MgCdSTe (P3m1) by PET-OMAD-S (machine-learned potential) -> conventional cell volume 113.8 Å³, number of formula units Z 1
hexagonal ZrO by r²SCAN -> cell volume V 77.22 Å³, number of formula units Z 3
YSi3 (#63) by GGA-PBEsol -> cell volume (16 atoms) 294.3 Å³, volume per atom 18.39 Å³
ZrYSb (#139) by GGA-PBEsol -> volume of the conventional unit cell (12 atoms) 292.2 Å³
skutterudite CoSb3 by r²SCAN -> unit cell volume 744.0 Å³, number of formula units Z 8, volume per atom 23.25 Å³
ZrN (P-62m) by SevenNet-0 (machine-learned potential) -> volume of the unit cell 80.82 Å³, number of atoms in the cell 6
GaAu2Y (#194) by r²SCAN -> unit cell volume (Z = 2) 161.3 Å³
Ir2Ni (#71) by r²SCAN -> volume of the conventional unit cell 78.24 Å³, number of atoms in the cell 6
zinc-blende GaN (F-43m) by LDA -> unit-cell volume (Z = 4) 89.19 Å³
SnCo4 (#166) by GGA-PBEsol -> unit cell volume (hexagonal axes, Z = 3) 193.4 Å³
Ir3MnNb2Mg2 (#224) by r²SCAN -> unit cell volume (Z = 2) 248.8 Å³, volume per atom 15.55 Å³
K3CsGe9 (#107) by r²SCAN -> conventional cell volume (26 atoms) 834.3 Å³
Al2GaSc3N6 (#164) by GGA-PBEsol -> volume of the conventional unit cell 119.0 Å³, number of atoms in the cell 12
AgLa3Mg2 (#123) by SG4 -> volume of the unit cell (6 atoms) 172.2 Å³, volume per atom 28.71 Å³
AuTlTe3 (#15) by r2SCAN+rVV10 -> unit cell volume 641.6 Å³, number of formula units Z 4
Al2ScCON (#166) by HSE06 -> cell volume V (hexagonal axes, 36 atoms) 398.5 Å³